formula; symmetry; method; unit cell volume (45 atoms) [Å³]; volume per atom [Å³]
Ca2MgBi2; Pm; r2SCAN+rVV10; 1380; 30.67